Simulation summary

- Rb2Se5 (rubidium selenide) (space group P212121), (001) facet, top layer Se, then RbSe: r²SCAN+rVV10 tensile surface stress averaged over directions 0.1 N/m